Simulation summary

crystal & symmetry & theory & spin polarization of the density of states at the Fermi level [%] \\
\hline
RuRh4Pt5 & P4/mmm & DFT-r2SCAN & 6 \\
CoMn & Pm-3m & DFT-r2SCAN & 85 \\